| compound | symmetry | theory | result |
|---|---|---|---|
| BaSr3Ge2As4 | P21 | GGA-PBEsol | cell volume V (20 atoms) 555.7 Å³; volume per atom 27.78 Å³ |
| PbSn2Se2Te | Cmc21 | PET-OMat-S (machine-learned potential) | cell volume V 762.9 Å³; number of atoms in the cell 24 |
| ZrMoSn₂S₈ | #12 | r²SCAN | conventional cell volume 559.4 Å³; number of formula units Z 2; volume per atom 23.31 Å³ |
| Rb3Sb2Br9 | P-3m1 | GGA-PBE | conventional cell volume (14 atoms) 549.2 Å³ |
| NH₄CrCl₃ | #9 | r2SCAN+rVV10 | unit-cell volume (Z = 8) 987.1 Å³; volume per atom 13.71 Å³ |
| BeP | #216 | r²SCAN | conventional cell volume 121.4 Å³; number of formula units Z 4; volume per atom 15.17 Å³ |
| Zr₂CN | #123 | r²SCAN | volume of the unit cell (Z = 1) 50.22 Å³ |
| WMoS₄ | #6 | PBE+D3(BJ) | unit cell volume (6 atoms) 103.8 Å³; volume per atom 17.31 Å³ |
| BaMgAu₂Zn | #22 | HSE | unit-cell volume 487.6 Å³; number of atoms in the cell 20; volume per atom 24.38 Å³ |
| TaAl₁₂ | #204 | r²SCAN | unit-cell volume (Z = 2) 442.8 Å³; volume per atom 17.03 Å³ |
| WMoP₂I₂ | #26 | r2SCAN+D3(BJ) | unit cell volume 269.4 Å³; number of formula units Z 2 |
| RbZnSb | #194 | r2SCAN+rVV10 | unit-cell volume (Z = 2) 197.1 Å³ |